| Formula | Symmetry | Case | Method | Result |
|---|---|---|---|---|
| GeSiO4 | P3121 | (01-11) surface, ending in half a plane of GeO2 over GeO2 and Si | r²SCAN | E − E_VBM of occupied surface states 1.05 eV; unoccupied surface-state position below the conduction band edge 0.50 eV; mean of the two principal surface stresses (tension positive) 1.3 N/m |
| KCuO2 | Cmcm | (110) surface, ending in K over 2 O | r²SCAN | E − E_VBM of occupied surface states 0.10 eV; mean of the two principal surface stresses (tension positive) 0.0 N/m |